C12H9Cl4NO2 in P-1 by r2SCAN+rVV10 -> mean electron effective mass 24.00 m_e